SevenNet-0 (machine-learned potential) gives WC-type niobium(III) nitride a unit cell volume of 22.18 Å³ and a number of formula units Z of 1.

PBE+U predicts that V₄BaNa₂O₁₂ (P4/mmm) has a unit-cell volume (19 atoms) of 376.0 Å³.

optPBE-vdW predicts that Au₃PdNi₈ (P6̄m2) has a volume of the unit cell of 162.5 Å³ and a number of atoms in the cell of 12.

r2SCAN predicts that Nb8Rh8GaGe7 (F-43m) has a unit-cell volume of 1679 Å³ and a number of formula units Z of 4.

r2SCAN gives Zn₈Cu₆Si (R3̄) a unit-cell volume (hexagonal axes, 45 atoms) of 629.1 Å³.

SevenNet-l3i5 (machine-learned potential) predicts that Pt₆CrZr (P4/mmm) has a unit cell volume (Z = 1) of 127.5 Å³ and a volume per atom of 15.93 Å³.

r2SCAN gives CdHgKF₆ (P312) a volume of the unit cell of 163.5 Å³ and a number of formula units Z of 1.

SevenNet-0+D3(BJ) (machine-learned potential) gives MnMgSe₂ (P4̄m2) a volume of the unit cell (Z = 1) of 101.5 Å³.